r2SCAN gives Ca8PtAg2 (C2/m) an energy above hull of 62 meV/atom, a cohesive energy of 2.85 eV/atom, a states at Fermi level of 0.84 per eV per atom, an unenhanced Sommerfeld coefficient of 21.7 mJ/(mol K²), a density of 3.57 g/cm³ and a formation energy with spin-orbit coupling of -0.295 eV/atom.

r2SCAN gives Zr7Ta (No. 225) an energy above hull of 137 meV/atom, a cohesive energy of 5.84 eV/atom, a states at Fermi level of 1.33 per eV per atom, an unenhanced Sommerfeld coefficient of 25.20 mJ/(mol K²), a density of 7.56 g/cm³ and a formation energy with spin-orbit coupling of 0.134 eV/atom.

r2SCAN predicts that SrZn(SeO4)2 (No. 148) has a vibrational entropy (50 K) of 28 J/(mol K), a vibrational entropy (100 K) of 85 J/(mol K), a vibrational entropy (200 K) of 188 J/(mol K), a vibrational entropy (298 K) of 270 J/(mol K), a vibrational entropy (600 K) of 445 J/(mol K) and a vibrational entropy (1000 K) of 589 J/(mol K).

r2SCAN predicts that CaGd2O4 (No. 62) has an isochoric heat capacity (50 K) of 29.4 J/(mol K), an isochoric heat capacity (100 K) of 72.8 J/(mol K), an isochoric heat capacity (200 K) of 125.3 J/(mol K), an isochoric heat capacity (298 K) of 147.7 J/(mol K), an isochoric heat capacity (600 K) of 167.3 J/(mol K) and an isochoric heat capacity (1000 K) of 171.5 J/(mol K).